Formula  Symmetry  System  Functional  Result  observed
Th3Au  P4/mmm  -  r2SCAN  formation enthalpy -0.3 eV per atom  -
Ca₃VCAs₂  P-6m2, #187  neutral antisite As on the C sublattice, 28 atoms/cell  PBE  mean radial shift ⟨Δr⟩ of the defect's first neighbours (negative if inward) 0.506 Å; displacement d_max of the most displaced host atom 0.506 Å  -
NbCo₂Al  P4/mmm, #123  -  PBEsol  single-crystal elastic constant C13 157.4 GPa; single-crystal elastic constant C33 317.7 GPa; single-crystal elastic constant C44 123.5 GPa; orientationally averaged unscreened plasma frequency 5.304 eV; in-plane Drude plasma frequency 5.258 eV; c-axis Drude plasma frequency 5.394 eV  -
La2RhAu  Amm2  -  r2SCAN  incompressibility 72 GPa  -
ScAlN₂  R-3m, #166  biaxially strained by -1.6% in the (0001) plane  GLLB-SC  calculated band gap 2.3 eV  -
LiCdBi  F-43m, #216  -  PET-OMAD  isochoric thermal pressure coefficient γV (ML potential, 300 K) 1.96 MPa/K  -
NaBiNb₂S₄  R-3m, #166  -  LDA  crystal density 6.01 g/cm3; DOS at the Fermi level 0.10 per eV per atom  -
B2 rhodium aluminide  Pm-3m, #221  -1% uniaxial deformation along [111]  PBEsol  basal-plane resistivity due to electron-phonon scattering at 300 K 4.311 μΩ·cm; ρph(300 K) along c 4.244 μΩ·cm; λ 0.116; conduction-electron mean free path at 300 K 56.68 nm  -
beta′-AgCd  -  -1.2% uniaxial deformation along [111]  rev-vdW-DF2  DOS within ~0.2 eV of EF 0.248 states/eV per atom; Fermi velocity averaged over the Fermi surface 15.67 10⁵ m/s  -
Ni₂GaAl₂  P3m1, #156  -  SevenNet-0 (machine-learned potential)  lowest zone-center optical phonon frequency (negative if imaginary) 114.5 cm⁻¹  -
BaAl₂Si₄  I4/mmm, #139  -  r2SCAN  formation enthalpy -0.2 eV per atom  -
LiMg  Fd-3m, #227  -  r2SCAN  solar absorptivity of a planar surface 21 %; quasi-static Q_LSPR (−ε1/ε2) at 633 nm 0.79; reflectance R at λ = 633 nm 73 %; visible light transmission (VLT) at 10 nm film thickness 25 %; reflectance contrast between polarisations at 633 nm 0 points; intermediate-to-maximum principal plasma frequency ratio 1  -
α-zirconium(II) iodide  -  -  HSE06  calculated minimum direct band gap 0.72 eV  band gap = 0.1 eV (α (β-MoTe2 type), approximate, electrical)
MgAl₂Se₄  I-4, #82  antisite Mg on the Al sublattice  the study of a defect (r2SCAN+rVV10, against HSE06's band edges, with one trapped carrier's self-interaction removed)  formation energy of the defect with the Fermi level at mid-gap, under growth conditions that favour it 0.35 eV  -
Li₈Sr₂Ga₉  R3, #146  -  r2SCAN  mean atomic volume 18 Å³/atom  -
RbCrO2  P63/mmc  -  r2SCAN+U  mean atomic volume 13 Å³/atom  -
FeNiSi₂  P2₁, #4  spin-restricted  r2SCAN  mean atomic volume 11 Å³/atom  -
SrCd2Ge2  I4/mmm  -  r2SCAN  crystal density 6.35 g/cm3; E_hull (compound itself excluded from the hull) 16 meV per atom; atomization energy per atom 2.70 eV per atom; DOS at the Fermi level 0.40 per eV per atom  density = 6.28 g/cm³ (ThCr2Si2 type, X-ray density, X-ray diffraction)
Lu₂NiGe₃  P6/mmm, #191  -  r2SCAN  mean atomic volume 19 Å³/atom  -
Cu₂AlGaO₄  P-3m1, #164  -  LDA  G_Hill 75.12 GPa; aggregate Young's modulus Y (VRH) 198.5 GPa; single-crystal elastic constant C11 283.1 GPa; single-crystal elastic constant C12 87.53 GPa; single-crystal elastic constant C13 109.5 GPa  -
Zn₃HgSe₄  P-43m, #215  -  PBEsol  incompressibility 62 GPa  -
Na₂ZnTiO₄  P2/c, #13  -  r2SCAN  calculated band gap 3.3 eV  -
NaBi3S5  C2/m  -  PBE  formation enthalpy -0.5 eV per atom  -
beryllium-doped GaSb containing 40 mol% AlSb, with a dopant concentration of 10^19.1 cm⁻³, after growth in 10^−3 bar of hydrogen at 520 °C and anion share 0.5 followed by annealing at 350 °C  -  -  Ours   (r2SCAN)  log10 of the free hole concentration p in cm⁻³ 19.10; thermal ionisation energy of the acceptor 0.0177 eV; log₁₀ solid solubility (cm⁻³) 19.85; chemical-potential supersaturation -0.264 eV  -